Simulation summary

When HgZn3STe3 in P3m1 is calculated with PBEsol+U, the cell volume V (8 atoms) is 213.8 Å³. We ran r2SCAN+U on Pb3FeAs8O24 in P2/m and found that its cell volume V is 436.7 Å³, its number of atoms in the cell is 36 and its volume per atom is 12.13 Å³.